Computed values

h-BN-type magnesium oxide by rigid-ion Morse (force field) => unit cell volume (4 atoms) 45.20 Å³
ZrSn2N4 (Pm) by PET-OMat-S (machine-learned potential) => cell volume V (Z = 2) 240.7 Å³, volume per atom 17.19 Å³
monoclinic PtBe$_{15}$Se$_{16}$ (C2/m, no. 12) by r²SCANh => unit cell volume (64 atoms) 1339 Å³, volume per atom 20.92 Å³
hexagonal NiNaAs$_{3}$O$_{9}$ (P$\bar{6}$c2, no. 188) by PBE+U => conventional cell volume (28 atoms) 418.0 Å³
tetragonal Zn$_{4}$MgSe$_{5}$ (I$\bar{4}$, no. 82) by SevenNet-l3i5 (machine-learned potential) => cell volume 486.1 Å³, number of atoms in the cell 20
tetragonal Zr$_{3}$HfO$_{8}$ (I$\bar{4}$2m, no. 121) by SevenNet-0 (machine-learned potential) => unit cell volume (24 atoms) 279.2 Å³, volume per atom 11.63 Å³
Fe6PtPdAg2 (P4mm) by r²SCAN => unit cell volume (10 atoms) 139.1 Å³
rhombohedral rhodium (Rh) (R$\bar{3}$m, no. 166) by optB88-vdW => cell volume (hexagonal axes, 9 atoms) 126.6 Å³
triclinic InMg$_{8}$Te$_{6}$Se$_{3}$ (P1, no. 1) by HSEsol => unit cell volume (Z = 2) 1108 Å³
tetragonal Zn$_{2}$Pd$_{4}$Ca (I4/mmm, no. 139) by GGA-PBEsol => unit cell volume 225.0 Å³, number of atoms in the cell 14
trigonal Zn$_{7}$MgS$_{7}$Se (P3m1, no. 156) by r²SCAN => cell volume V (16 atoms) 324.5 Å³, volume per atom 20.28 Å³
trigonal YBa$_{2}$Se$_{3}$ (P$\bar{3}$m1, no. 164) by r²SCAN+rVV10 => unit cell volume (Z = 1) 185.2 Å³
La2Co2Ge2N (C2/m) by GGA-PBEsol => conventional cell volume 242.8 Å³, number of formula units Z 2
trigonal AlB$_{2}$NSb$_{2}$ (P3m1, no. 156) by GGA-PBEsol => volume of the unit cell 94.06 Å³, number of formula units Z 1
LaNi2Ge (Cmcm) by GGA-PBEsol => conventional cell volume 278.1 Å³, number of atoms in the cell 16
cubic Ru$_{3}$Ta (Pm$\bar{3}$m, no. 221) by LDA => cell volume (Z = 1) 56.09 Å³, volume per atom 14.02 Å³